First-principles data

1. YMnRhGe2 (I-4m2): r2SCAN unit cell volume (10 atoms) 175.3 Å³
2. Ca2PN3 (Cmce): r2SCAN conventional cell volume (Z = 8) 601.4 Å³
3. Lu3AlO (Pm-3m): r2SCAN+rVV10 cell volume V (Z = 1) 94.71 Å³
4. Ni2Se3 (R-3): PBEsol unit cell volume (hexagonal axes, 30 atoms) 497.3 Å³
5. antifluorite Mg2Sn (Fm-3m): PBEsol unit cell volume 307.1 Å³, number of formula units Z 4, volume per atom 25.59 Å³
6. Sc4Mg3Hf (P4/mmm): r2SCAN unit cell volume (8 atoms) 187.3 Å³
7. RbAgI2 (P-3m1): PBEsol unit cell volume 141.8 Å³, number of atoms in the cell 4
8. Ba5Pt3Sb (R3m): r2SCAN+rVV10 unit cell volume (hexagonal axes, 27 atoms) 1012 Å³
9. Ta2MoPd9 (P4/mmm): SevenNet-l3i5 (machine-learned potential) unit cell volume (12 atoms) 187.1 Å³, volume per atom 15.59 Å³
10. Na2Ta2(P2O7)3 (P63/m): r2SCAN cell volume 905.8 Å³, number of atoms in the cell 62, volume per atom 14.61 Å³
11. Zr2V3Ni (P63/mmc): r2SCAN unit cell volume 191.2 Å³, number of atoms in the cell 12
12. LiBaP (P63/mmc): r2SCAN volume of the conventional unit cell (Z = 2) 154.2 Å³
13. TiFe6Ga2Ge4 (P6/mmm): r2SCAN volume of the unit cell 177.8 Å³, number of formula units Z 1
14. Ag2InGaO4 (P2/m): r2SCAN+rVV10 unit-cell volume 105.3 Å³, number of atoms in the cell 8
15. Au3Cd (Pm-3m): PET-OMat-S (machine-learned potential) unit cell volume (Z = 1) 74.11 Å³
16. orthorhombic CuTe: r2SCAN+D3 unit cell volume (4 atoms) 89.52 Å³
17. Ba4Zn3AgGe4 (I-42m): PBEsol volume of the unit cell 617.0 Å³, number of atoms in the cell 24
18. NiFeSb (F-43m): r2SCAN (remark: not the ground state) unit cell volume (12 atoms) 199.5 Å³
19. BaSrZr2O6 (Imm2): PBE cell volume V 293.4 Å³, number of atoms in the cell 20, volume per atom 14.67 Å³
20. Mn2CuAuIn8 (P422): PBEsol (remark: not the ground state) volume of the unit cell 244.8 Å³, number of atoms in the cell 12
21. Li2YCuP2 (P3m1): r2SCAN unit cell volume 91.56 Å³, number of atoms in the cell 6, volume per atom 15.26 Å³
22. CeHfO2N (Pna21): r2SCAN unit-cell volume (20 atoms) 273.6 Å³, volume per atom 13.68 Å³
23. La2ScZn (P4mm): r2SCAN conventional cell volume 112.1 Å³, number of formula units Z 1
24. CdHg3S4 (Pm-3m): PBEsol volume of the unit cell (8 atoms) 162.0 Å³